When F11 Sr1 Ta2 [Ibam] is calculated with DFT (r2SCAN), the PDOS(EF) of strontium 4d orbitals per eV per atom of Sr is 0.004, the PDOS(EF) of tantalum 5d orbitals per eV per atom of Ta is 0.34 and the PDOS(EF) of fluorine 2p orbitals per eV per atom of F is 0.016.
When Mg5 Pd1 Pt6 [Immm] is calculated with DFT (r2SCAN), the PDOS(EF) of palladium 4d orbitals per eV per atom of Pd is 0.44 and the PDOS(EF) of platinum 5d orbitals per eV per atom of Pt is 0.26.
When Al6 Sc1 Ti1 [P4/mmm] is calculated with DFT (r2SCAN), the PDOS(EF) of scandium 3d orbitals per eV per atom of Sc is 0.43, the PDOS(EF) of titanium 3d orbitals per eV per atom of Ti is 0.98 and the PDOS(EF) of aluminum 3p orbitals per eV per atom of Al is 0.14.
We ran DFT (r2SCAN) on Ba2 Ni1 [P42/mnm] and found that its PDOS(EF) of barium 5d orbitals per eV per atom of Ba is 0.36 and its PDOS(EF) of nickel 3d orbitals per eV per atom of Ni is 0.10.
When SrCa2YbSb2O [I4mm] is calculated with r2SCAN+rVV10, the PDOS(EF) of strontium 4d orbitals per eV per atom of Sr is 0.002, the PDOS(EF) of calcium 3d orbitals per eV per atom of Ca is 0.002, the PDOS(EF) of ytterbium 5d orbitals per eV per atom of Yb is 0.002, the PDOS(EF) of ytterbium 4f orbitals per eV per atom of Yb is 0.69, the PDOS(EF) of antimony 5s orbitals per eV per atom of Sb is 0.00 and the PDOS(EF) of antimony 5p orbitals per eV per atom of Sb is 0.001.
When Ag3 Li17 Sn6 [P31m] is calculated with DFT (r2SCAN), the PDOS(EF) of silver 4d orbitals per eV per atom of Ag is 0.055, the PDOS(EF) of tin 5s orbitals per eV per atom of Sn is 0.017 and the PDOS(EF) of tin 5p orbitals per eV per atom of Sn is 0.91.
When Ag1 Pd4 Zn5 [P4/mmm] is calculated with DFT (r2SCAN), the PDOS(EF) of palladium 4d orbitals per eV per atom of Pd is 0.14, the PDOS(EF) of silver 4d orbitals per eV per atom of Ag is 0.044 and the PDOS(EF) of zinc 3d orbitals per eV per atom of Zn is 0.006.
When La2CuN [Cmcm] is calculated with DFT (r2SCAN), the PDOS(EF) of lanthanum 5d orbitals per eV per atom of La is 0.64, the PDOS(EF) of lanthanum 4f orbitals per eV per atom of La is 0.077, the PDOS(EF) of copper 3d orbitals per eV per atom of Cu is 0.051 and the PDOS(EF) of nitrogen 2p orbitals per eV per atom of N is 0.072.
We ran DFT (r2SCAN) on Pr1 Rh1 Si2 [Cmcm] and found that its PDOS(EF) of praseodymium 5d orbitals per eV per atom of Pr is 0.60, its PDOS(EF) of rhodium 4d orbitals per eV per atom of Rh is 0.37 and its PDOS(EF) of silicon 3p orbitals per eV per atom of Si is 0.28.
When Cu1 Ni3 Y2 [P63/mmc] is calculated with DFT (r2SCAN), the PDOS(EF) of yttrium 4d orbitals per eV per atom of Y is 0.49, the PDOS(EF) of nickel 3d orbitals per eV per atom of Ni is 0.33 and the PDOS(EF) of copper 3d orbitals per eV per atom of Cu is 0.11.
We ran DFT (r2SCAN) on Pt8 Rh2 Zn1 [C2/m] and found that its PDOS(EF) of rhodium 4d orbitals per eV per atom of Rh is 1.94, its PDOS(EF) of platinum 5d orbitals per eV per atom of Pt is 1.14 and its PDOS(EF) of zinc 3d orbitals per eV per atom of Zn is 0.013.
We ran DFT (r2SCAN) on Na1 Se8 Ti5 [C2/m] and found that its PDOS(EF) of titanium 3d orbitals per eV per atom of Ti is 0.77 and its PDOS(EF) of selenium 4p orbitals per eV per atom of Se is 0.057.
When Pd3 Pt12 W1 [P4/mmm] is calculated with DFT (r2SCAN), the PDOS(EF) of tungsten 5d orbitals per eV per atom of W is 0.86, the PDOS(EF) of palladium 4d orbitals per eV per atom of Pd is 1.37 and the PDOS(EF) of platinum 5d orbitals per eV per atom of Pt is 1.21.
When B1 Ni1 Ta4 [P4/mcc] is calculated with DFT (r2SCAN), the PDOS(EF) of tantalum 5d orbitals per eV per atom of Ta is 0.49, the PDOS(EF) of nickel 3d orbitals per eV per atom of Ni is 0.38 and the PDOS(EF) of boron 2p orbitals per eV per atom of B is 0.077.
When Ba3 Cd1 O9 Te2 [P-3m1] is calculated with DFT (r2SCAN), the PDOS(EF) of barium 5d orbitals per eV per atom of Ba is 0.00, the PDOS(EF) of cadmium 4d orbitals per eV per atom of Cd is 0.002, the PDOS(EF) of tellurium 5s orbitals per eV per atom of Te is 0.025, the PDOS(EF) of tellurium 5p orbitals per eV per atom of Te is 0.009 and the PDOS(EF) of oxygen 2p orbitals per eV per atom of O is 0.011.
We ran DFT (r2SCAN) on In2 La6 Rh1 [P-62m] and found that its PDOS(EF) of lanthanum 5d orbitals per eV per atom of La is 1.12, its PDOS(EF) of lanthanum 4f orbitals per eV per atom of La is 0.11, its PDOS(EF) of rhodium 4d orbitals per eV per atom of Rh is 0.22, its PDOS(EF) of indium 5s orbitals per eV per atom of In is 0.041 and its PDOS(EF) of indium 5p orbitals per eV per atom of In is 0.58.
We ran DFT (r2SCAN) on Hf1 Y4 Zn5 [P4/mmm] and found that its PDOS(EF) of yttrium 4d orbitals per eV per atom of Y is 1.40, its PDOS(EF) of hafnium 5d orbitals per eV per atom of Hf is 1.01 and its PDOS(EF) of zinc 3d orbitals per eV per atom of Zn is 0.022.
When Ag2 Bi4 La1 Y1 [P4mm] is calculated with r2SCAN+rVV10, the PDOS(EF) of lanthanum 5d orbitals per eV per atom of La is 0.30, the PDOS(EF) of lanthanum 4f orbitals per eV per atom of La is 0.14, the PDOS(EF) of yttrium 4d orbitals per eV per atom of Y is 0.32, the PDOS(EF) of silver 4d orbitals per eV per atom of Ag is 0.058, the PDOS(EF) of bismuth 6s orbitals per eV per atom of Bi is 0.025 and the PDOS(EF) of bismuth 6p orbitals per eV per atom of Bi is 0.50.
When Ca2Pd5Ga4 [Fmmm] is calculated with DFT (r2SCAN), the PDOS(EF) of calcium 3d orbitals per eV per atom of Ca is 0.23, the PDOS(EF) of palladium 4d orbitals per eV per atom of Pd is 0.22, the PDOS(EF) of gallium 4s orbitals per eV per atom of Ga is 0.062 and the PDOS(EF) of gallium 4p orbitals per eV per atom of Ga is 0.52.
When Ta2VGa2 [P4/mbm] is calculated with DFT (r2SCAN), the PDOS(EF) of tantalum 5d orbitals per eV per atom of Ta is 0.40, the PDOS(EF) of vanadium 3d orbitals per eV per atom of V is 0.89, the PDOS(EF) of gallium 4s orbitals per eV per atom of Ga is 0.004 and the PDOS(EF) of gallium 4p orbitals per eV per atom of Ga is 0.078.
We ran DFT (r2SCAN) on Cu1 Si1 [Pnma] and found that its PDOS(EF) of copper 3d orbitals per eV per atom of Cu is 0.053 and its PDOS(EF) of silicon 3p orbitals per eV per atom of Si is 0.13.
We ran DFT (r2SCAN) on Fe1 La2 Sr1 Y1 [P4/mmm] and found that its PDOS(EF) of strontium 4d orbitals per eV per atom of Sr is 0.59, its PDOS(EF) of lanthanum 5d orbitals per eV per atom of La is 0.70, its PDOS(EF) of lanthanum 4f orbitals per eV per atom of La is 0.076, its PDOS(EF) of yttrium 4d orbitals per eV per atom of Y is 0.80 and its PDOS(EF) of iron 3d orbitals per eV per atom of Fe is 0.28.
We ran DFT (r2SCAN) on Al2 Ga7 Mg2 [P-1] and found that its PDOS(EF) of gallium 4s orbitals per eV per atom of Ga is 0.11, its PDOS(EF) of gallium 4p orbitals per eV per atom of Ga is 0.31 and its PDOS(EF) of aluminum 3p orbitals per eV per atom of Al is 0.20.
We ran DFT (r2SCAN) on Fe4 Ni3 Si1 [Immm] and found that its PDOS(EF) of iron 3d orbitals per eV per atom of Fe is 0.57, its PDOS(EF) of nickel 3d orbitals per eV per atom of Ni is 0.45 and its PDOS(EF) of silicon 3p orbitals per eV per atom of Si is 0.26.